First-principles data

formula, symmetry, method, result
TaPt, P4/nmm, r²SCAN+D3(BJ), unit-cell volume 65.95 Å³; number of atoms in the cell 4
NbTiMo4, Cmm2, SevenNet-l3i5 (machine-learned potential), unit-cell volume 194.5 Å³; number of formula units Z 2
InCl, P21/m, r2SCAN, unit-cell volume (Z = 2) 118.1 Å³
RuRhAs2, P2_1/m, r2SCAN, unit-cell volume 123.5 Å³; number of atoms in the cell 8; volume per atom 15.44 Å³
LiDyO2, Pnma, r2SCAN, unit-cell volume (16 atoms) 197.9 Å³
KAgO2, C2/c, HSE06, unit-cell volume (Z = 4) 321.3 Å³
GaAlSb2, P-4m2, r2SCAN, unit-cell volume 116.6 Å³; number of formula units Z 1
Y6CoBi2, P2_1/c, r2SCAN, unit-cell volume 526.0 Å³; number of formula units Z 2